K2SbF6 (space group P42/mnm) / DFT-r2SCAN / magnitude of the Sb quadrupole coupling constant: 35.8 MHz / max. NQR freq. (Sb): 10.2 MHz
BaNiHfS3 (space group Cmcm) / DFT-r2SCAN / magnitude of the Ni quadrupole coupling constant: 7.50 MHz / max. NQR freq. (Ni): 4.01 MHz / electric field gradient V_zz at Hf: -8.83 ×10²¹ V/m² / EFG asymmetry (Hf): 0.68 / magnitude of the Hf quadrupole coupling constant: 720 MHz / max. NQR freq. (Hf): 147 MHz
CsBa(CO3)2 (space group C2/c) / DFT-r2SCAN / magnitude of the Ba quadrupole coupling constant: 7.67 MHz / max. NQR freq. (Ba): 3.84 MHz / electric field gradient V_zz at C: 2.98 ×10²¹ V/m² / EFG asymmetry (C): 0.09
NbAuZnAl (space group Pmmm) / DFT-r2SCAN / magnitude of the Zn quadrupole coupling constant: 14.0 MHz / max. NQR freq. (Zn): 4.17 MHz / electric field gradient V_zz at Al: 3.36 ×10²¹ V/m² / EFG asymmetry (Al): 0.14 / magnitude of the Al quadrupole coupling constant: 11.9 MHz / max. NQR freq. (Al): 3.56 MHz
Mn2Pt5Ge (space group Pbam) / DFT-r2SCAN / magnitude of the Ge quadrupole coupling constant: 32.4 MHz / max. NQR freq. (Ge): 5.39 MHz
HfPd2Zn (space group I4/mmm) / DFT-r2SCAN / magnitude of the Pd quadrupole coupling constant: 69.7 MHz / max. NQR freq. (Pd): 20.9 MHz / electric field gradient V_zz at Zn: -0.67 ×10²¹ V/m² / EFG asymmetry (Zn): 0.00 / magnitude of the Zn quadrupole coupling constant: 1.98 MHz / max. NQR freq. (Zn): 0.593 MHz
La2Ag3ZnGa4 (space group P-4m2) / DFT-r2SCAN / magnitude of the Zn quadrupole coupling constant: 6.96 MHz / max. NQR freq. (Zn): 2.09 MHz
Zr2ZnAl (space group I4/mmm) / DFT-r2SCAN / magnitude of the Zn quadrupole coupling constant: 9.35 MHz / max. NQR freq. (Zn): 2.81 MHz / electric field gradient V_zz at Al: -2.27 ×10²¹ V/m² / EFG asymmetry (Al): 0.00 / magnitude of the Al quadrupole coupling constant: 8.04 MHz / max. NQR freq. (Al): 2.41 MHz